{"formula": "Na4F", "sg": "R-3m", "xc": "r2SCAN meta-GGA", "phonon-limited electrical resistivity at 300 K in the lowest-resistivity direction [uOhm cm]": 2.89}